Computed values

Ba3Sc2Ge4O14 (C2, #5) by r2SCAN → computed least direct gap 3.70 eV
monoclinic ZrO2 (P21/c), F on O's site next to Mg on Zr's site by HSE06 (remark: shallow levels aren't counted) → lowest stable charge -1 e
WCrMn (Imma, #74) by r2SCAN → log moment slope with log volume 3.93, hydrostatic bulk modulus 231 GPa
SrCu5P3 (Cmcm, #63) by r2SCAN → root-mean-square Fermi velocity 4.44 10⁵ m/s, plasma frequency along a 4.32 eV, plasma frequency along b 3.42 eV, plasma frequency along c 2.21 eV
Mg2SeTe (R-3m), -0.8% biaxial strain in the (0001) plane by PBEsol → computed smallest direct gap 1.302 eV
CrB4 (Immm, #71) by PBEsol → lowest optical phonon at the zone centre (negative if imaginary) 400.9 cm⁻¹
Cs3Al2As3 (P2_1/m, #11) by HSE06 → computed least direct gap 1.84 eV, computed band gap with spin-orbit coupling 1.83 eV
La3Zn9Ga2 (Immm, #71) by r2SCAN → unscreened plasma energy of free electrons 3.43 eV, least unscreened plasma energy over polarisations 2.81 eV, lowest plasmon 12.82 eV, plasmonic quality −ε1/ε2 at 633 nm 0.29, sunlight absorbed by an opaque piece 34 %, daylight through a 10 nm film 19 %